DFT results

Formula; Symmetry; Case; Theory; Result
F6InNa2Tl; R3, No. 146; [0001]–[11-20] shear strain: +3%; r2SCAN; "mean distance to the closest neighbouring atom 2.173 Å; shortest In–neighbor distance in the first coordination shell 2.078 Å; largest In–ligand distance in the first coordination shell 2.109 Å"
V3Ru2Ga2; R-3m; (10-11) surface, 3.6 Å film; r2SCAN; "mean distance to the closest neighbouring atom 2.433 Å; film thickness measured between the outermost atomic centers 3.094 Å; separation of the closest pair of atoms 2.262 Å"
cadmium(II) fluoride (CdF2); -; two-dimensional structure; r2SCAN; "mean distance to the closest neighbouring atom 2.256 Å; thickness d from the bottommost to the topmost atom 1.970 Å; a 3.515 Å; F-site bond length averaged over the 3 nearest neighbours 2.256 Å"
HfInNTi; P-3m1, No. 164; (11-20) surface, 7.9 Å thick film; r2SCAN; "mean distance to the closest neighbouring atom 2.297 Å; film thickness measured between the outermost atomic centers 6.418 Å; separation of the closest pair of atoms 1.969 Å"